r2SCAN+D3(BJ) run on monoclinic C₁₀H₂Cl₂O₂S₂ [P2₁/c, #14], at 8 gigapascals finished: maximum distance from H to its first-shell neighbors = 1.074 Å, volume strain εV = -22.27 %
r2SCAN+D3(BJ) run on triclinic C₄H₆N₄O₃S₂ [P-1, #2], ε_biax = -1% in the (100) plane finished: maximum distance from H to its first-shell neighbors = 1.093 Å